We ran r2SCAN+rVV10 on SrGdCuTeS2 (space group Cmcm) and found that its volume of the conventional unit cell (24 atoms) is 618.2 Å³.